## AgIn3Sb2Te2 [P-4m2]
r2SCAN meta-GGA results
unit-cell volume (8 atoms): 277.3 Å³

## Li₂WS₄ [I4̄2m, No. 121]
r2SCAN+rVV10 results
unit cell volume: 338.7 Å³
number of formula units Z: 2
volume per atom: 24.19 Å³